Simulation summary

compound, symmetry, system, method, remark, result
YSc2, "Cm, monoclinic", -, r2SCAN meta-GGA, -, DOS(E_F) 0.88 per eV per atom
LiSr4Si4N8F, "P4nc, tetragonal", -, r2SCAN meta-GGA, -, electron Fröhlich coupling constant 1.99; polaron binding energy for electrons 137 meV; conduction-band polaron mass 1.1 m_e; Fröhlich coupling constant α for holes 2.49; binding energy of the hole polaron 175 meV; effective LO phonon energy ħω_LO 67 meV
P4_2/nmc HfO2(001)/Fm-3m CaO(100) interface, -, -, r2SCAN+rVV10, -, separation work 1.01 J m-2; shortest interatomic distance across the interface 2.28 angstrom; interface dipole potential step ΔV 1.96 eV
cobalt diboride, "P6_3/mmc, hexagonal", using the RuB2 cell parameters, DFT (PBEsol), -, lowest q = 0 optical phonon frequency ν_opt (minus sign if imaginary) 188.2 cm⁻¹
V2CoRh5, "Pbam, orthorhombic", -, r2SCAN meta-GGA, -, Bader volume averaged over V sites 9.1 Å^3; Bader volume averaged over Co sites 10.9 Å^3; Bader volume averaged over Rh sites 15.1 Å^3
YAP (yttrium monoaluminate), -, -, HSE06 hybrid DFT, -, calculated smallest direct gap 7.37 eV
Na6NiF8, Fm-3m, -, r2SCAN+U, -, magnetic moment 0.13 Bohr magnetons per atom
Ru2ZnAl3, "Cmmm, orthorhombic", -, HSE06 hybrid DFT, doubtful: it includes the strain energy of another functional's geometry, formation energy from the elements -0.66 eV atom⁻¹
P42/mnm IrO2(100) on Cmc21 Si2N2O(010), -, -, r2SCAN+rVV10 with HSE06 band edges, this method failed a lab check: a barrier's change between two metals on one substrate, electron Schottky barrier 5.07 eV; hole Schottky barrier 1.58 eV
ZnMoN2, P63/mmc, -, AM05, -, volume 9.6 Å3/atom
TlCrTe2, "P-3m1, trigonal", -, r2SCAN+rVV10, -, electric field gradient (EFG) V_zz at tellurium nuclei 5.61 ×10²¹ V/m²; tellurium electric field gradient (EFG) asymmetry parameter 0.00
NaInMo2O8, "P-1, triclinic", -, r2SCAN meta-GGA, -, distance to the convex hull 0.0 meV per atom; crystal binding energy relative to isolated atoms 5.23 eV atom⁻¹; ρ_calc 4.03 g/cm3
DyNiGa4, "Cmcm, orthorhombic", -, r2SCAN meta-GGA, -, imaginary part of the dielectric constant due to interband transitions at 3 eV 18; imaginary part of the dielectric constant due to interband transitions at 5 eV 8.0
CuSn2Sb3, "Cc, monoclinic", -, DFT (PBEsol), -, D(E) averaged from about 0.4 eV below to about 0.4 eV above E_F 0.174 states/eV per atom
Ra2H2Po, "I4/mmm, tetragonal", -, r2SCAN+rVV10, -, in-plane electron effective mass m*_ab 0.66 m_e; m_e* along c 0.18 m_e
KOsTeO6, "P312, trigonal", -, r2SCAN meta-GGA, -, volume 15.7 Å3/atom
ZnTeO4, "P2/c, monoclinic", "+3.6% equibiaxial strain in (010), other strain components zero", HSE06 hybrid DFT, -, mean nearest-neighbour distance 1.943 angstrom; shortest O–X distance (X in the first shell) 1.869 angstrom; maximum first-shell O–neighbour separation r_max 2.320 angstrom
MgCu4Zn8, I4/mmm, -, r2SCAN meta-GGA, -, CIE L* 91; color coordinate a* -1; CIE 1976 b* coordinate 4; C* (CIELAB color) 4
V3Co2Rh3, "Pmmm, orthorhombic", -, r2SCAN meta-GGA, -, electric field gradient (EFG) V_zz at cobalt nuclei 1.70 ×10²¹ V/m²; cobalt electric field gradient (EFG) asymmetry parameter 0.17; unsigned quadrupole coupling constant (QCC) of Co 17.3 MHz; highest Co NQR frequency 3.70 MHz
Sr3IrC4, "C2/m, monoclinic", -, r2SCAN meta-GGA, -, volume-normalised absorption cross-section of a small spherical particle in water over 400–700 nm 13 μm²/μm³; volume-normalised absorption cross-section of a small spherical particle in water over 700–1350 nm 6.3 μm²/μm³
SnON, "C2/m, monoclinic", -, r2SCAN+rVV10, -, electron occupation of the 5s subshell per tin atom 1.6; VBM-referenced center of mass of the occupied Sn 5s partial DOS -4.22 eV; electron occupation of the 5p subshell per tin atom 1.3; VBM-referenced center of mass of the occupied Sn 5p partial DOS -2.79 eV; electron occupation of the 2p subshell per oxygen atom 5.0; VBM-referenced center of mass of the occupied O 2p partial DOS -3.47 eV
ScHf2AlC, P4/mmm, -, r2SCAN meta-GGA, -, Sc–C nearest-neighbor distance 2.22 angstrom; Hf–C nearest-neighbor distance 2.23 angstrom; Hf–Al nearest-neighbor distance 3.15 angstrom
BaRh2Ge4S6, Pbca, "(010) surface, ending in half a plane of Ba over S, from the bulk band edges", r2SCAN meta-GGA, -, conduction band minimum below the vacuum level 0.80 eV
CuTi2Se4, Fd-3m, -, r2SCAN meta-GGA, -, CIE L* 69; color coordinate a* -6; CIE 1976 b* coordinate 14; C* (CIELAB color) 16
Zn2SnSe4, "I-4, tetragonal", at a pressure of 6 GPa, DFT (PBEsol), without LO-TO splitting, highest optical phonon frequency at Γ 263 cm⁻¹
Mg4Nb2O9, "P-3c1, trigonal", "hydrogen interstitial, at the defect's most favorable μ limit", r2SCAN with HSE06 band edges, -, formation energy in the +1 charge state with the Fermi level at the valence band maximum -2.08 eV; formation energy in the 0 charge state with the Fermi level at the valence band maximum 2.38 eV; formation energy in the -1 charge state with the Fermi level at the valence band maximum 5.55 eV
vanadyl molybdate, "P4/n, tetragonal", -, DFT-LDA, -, magnetic moment 0.09 Bohr magnetons per atom
(10-10)-oriented BaPt3 surface, "R-3m, rhombohedral", film thickness 5.2 Å, HSE06 hybrid DFT, doubtful: it includes the strain energy of another functional's geometry, γ_surf 1.32 J m-2
MgLaNi2Bi2, P-3m1, -, SCAN, -, calculated band gap 0.00 eV
Nb3Be2, P4/mbm, -, r2SCAN meta-GGA, -, closest Be–Be contact distance 2.09 angstrom; Nb–Be nearest-neighbor distance 2.54 angstrom
Ti3Ru4Ge, "Pmmm, orthorhombic", -, r2SCAN meta-GGA, -, volume 14.1 Å3/atom
La3Cu2In3, C2/m, -, r2SCAN meta-GGA, -, bulk resistivity times mean free path along the axis where the product is largest 30.1 ×10⁻¹⁶ Ω m²